Calculated properties

Within r2SCAN+rVV10 shifted to the HSE06 gap, KBr2F in P4/mmm is found to have a calculated onset energy in excess of the band gap Eg of 1.59 eV, a direct absorption onset at α = 10 μm⁻¹ of 4.13 eV, a direct absorption coefficient at 589 nm of 0.00 per μm and an ideal PCE at 0.5 μm absorber thickness (direct transitions only) of 1.7 %. CoZnF4 in P21/c was studied in r2SCAN+U, where its Pugh's ratio B/G equals 3.19, its P-wave velocity VP equals 5.88 km s⁻¹, its transverse speed of sound equals 2.76 km s⁻¹, its average sound speed v_avg equals 3.11 km s⁻¹, its θD equals 409 K and its lower limit of lattice thermal conductivity equals 1.2 W/mK. Within PBEsol + SOC, Ga6PtLa in P4/mmm is found to have a phonon energy at which the cumulative resistivity at 77 K reaches 50% of its total of 9.4 meV. Within r2SCAN, a neutral Na vacancy (VNa) in Na4B2O5 in C2/c (at (0.13, 0.04, 0.42), Wyckoff 8f, μ_Na at the Na-rich limit) is found to have an unrelaxed defect formation energy of 4.61 eV and a ΔM_tot of 1 μB.